{"compound": "Co3Ti2Sc", "space_group": "P4/mmm", "method": "r²SCAN", "conventional cell volume (6 atoms) [Å³]": 84.35}
{"compound": "Ni4Cr", "space_group": "I4/m", "method": "MACE-MPA-0 (machine-learned potential)", "unit cell volume [Å³]": 110.8, "number of atoms in the cell": 10, "volume per atom [Å³]": 11.08}
{"compound": "SbAlF6", "space_group": "R-3", "method": "PET-MAD-S 1.6+D3(BJ) (machine-learned potential)", "volume of the unit cell (hexagonal axes, 24 atoms) [Å³]": 308.8, "volume per atom [Å³]": 12.87}
{"compound": "SiGe15", "space_group": "P3m1", "method": "Tersoff (force field)", "unit cell volume [Å³]": 359.2, "number of formula units Z": 1}
{"compound": "V5Ni6Sn6", "space_group": "Cm", "method": "r²SCAN", "cell volume [Å³]": 585.1, "number of formula units Z": 2, "volume per atom [Å³]": 17.21}
{"compound": "MoWN", "space_group": "R3m", "method": "MACE-MPA-0 (machine-learned potential)", "volume of the unit cell (hexagonal axes, Z = 3) [Å³]": 107.3}
{"compound": "ZnNa6Se3S", "space_group": "P63mc", "method": "GGA-PBEsol", "cell volume V [Å³]": 515.3, "number of formula units Z": 2, "volume per atom [Å³]": 23.42}
{"compound": "Cu2MgSiS2Se2", "space_group": "Fmm2", "method": "r²SCAN", "unit cell volume (32 atoms) [Å³]": 645.3, "volume per atom [Å³]": 20.16}
{"compound": "VTaC", "space_group": "P3m1", "method": "GGA-PBEsol", "conventional cell volume (Z = 1) [Å³]": 36.47}
{"compound": "HfFe2BaO6", "space_group": "R3", "method": "SevenNet-l3i5 (machine-learned potential)", "conventional cell volume (hexagonal axes) [Å³]": 387.2, "number of atoms in the cell": 30}
{"compound": "La2DyAg", "space_group": "I4/mmm", "method": "MACE-MPA-0 (machine-learned potential)", "unit-cell volume (Z = 4) [Å³]": 490.7, "volume per atom [Å³]": 30.67}
{"compound": "Au2Nb3", "space_group": "I4/mmm", "method": "GGA-PBEsol", "unit cell volume [Å³]": 172.5, "number of atoms in the cell": 10, "volume per atom [Å³]": 17.25}
{"compound": "NiPtSi", "space_group": "F-43m", "method": "GGA-PBEsol", "conventional cell volume [Å³]": 164.8, "number of formula units Z": 4}
{"compound": "Ag3Cs3As2", "space_group": "R-3m", "method": "GGA-PBEsol", "volume of the unit cell (hexagonal axes, Z = 3) [Å³]": 760.1}
{"compound": "InGa2", "space_group": "I4/mmm", "method": "r²SCAN", "cell volume (Z = 2) [Å³]": 124.3}
{"compound": "WCd2MgN4", "space_group": "I-42m", "method": "PET-MAD-S 1.6 (machine-learned potential)", "unit-cell volume [Å³]": 232.0, "number of formula units Z": 2}
{"compound": "GaAlTa4", "space_group": "Cmmm", "method": "OFR2", "cell volume [Å³]": 203.0, "number of formula units Z": 2}
{"compound": "Rh3Mo2Mg", "space_group": "P4/mmm", "method": "HSE", "volume of the conventional unit cell [Å³]": 86.20, "number of formula units Z": 1, "volume per atom [Å³]": 14.37}
{"compound": "OsPbBaO6", "space_group": "C2", "method": "GGA-PBEsol", "conventional cell volume [Å³]": 300.7, "number of formula units Z": 2, "volume per atom [Å³]": 16.70}
{"compound": "Zr3SnPb2O9", "space_group": "P4/mmm", "method": "GGA-PBE", "cell volume (Z = 1) [Å³]": 219.5, "volume per atom [Å³]": 14.64}
{"compound": "Ga3GeAs3", "space_group": "R3", "method": "r²SCAN", "volume of the conventional unit cell (hexagonal axes) [Å³]": 960.1, "number of atoms in the cell": 42, "volume per atom [Å³]": 22.86}
{"compound": "InGaSe2", "space_group": "R3m", "method": "rVV10", "unit cell volume (hexagonal axes) [Å³]": 336.2, "number of formula units Z": 3}
{"compound": "SnZnO3", "space_group": "Pnma", "method": "PBE+D3", "conventional cell volume [Å³]": 230.6, "number of formula units Z": 4}
{"compound": "AlAuCa", "space_group": "Pnma", "method": "r²SCAN", "unit-cell volume (Z = 4) [Å³]": 254.3, "volume per atom [Å³]": 21.19}
{"compound": "Pt3SiGe4", "space_group": "R3m", "method": "GGA-PBEsol", "cell volume (hexagonal axes) [Å³]": 461.7, "number of formula units Z": 3}
{"compound": "vacancy-ordered double perovskite Cs2PtCl6", "space_group": "Fm-3m", "method": "r²SCAN", "unit cell volume [Å³]": 1098, "number of formula units Z": 4}
{"compound": "CuVSi", "space_group": "Pnma", "method": "r²SCAN", "unit cell volume [Å³]": 303.1, "number of formula units Z": 8}
{"compound": "Sr4CuCoN4", "space_group": "C2/m", "method": "r²SCAN", "cell volume V (Z = 2) [Å³]": 364.9, "volume per atom [Å³]": 18.25}
{"compound": "Hf2MnCaSe6", "space_group": "I41/amd", "method": "r²SCAN", "conventional cell volume (80 atoms) [Å³]": 2126}
{"compound": "δ-CuTi", "method": "MACE-MPA-0 (machine-learned potential)", "volume of the unit cell [Å³]": 28.86, "number of formula units Z": 1}
{"compound": "Al6PSb5", "space_group": "P3m1", "method": "LDA", "unit cell volume [Å³]": 322.7, "number of atoms in the cell": 12, "volume per atom [Å³]": 26.90}
{"compound": "CaSb", "space_group": "P63/mmc", "method": "r²SCAN", "unit cell volume [Å³]": 130.3, "number of formula units Z": 2}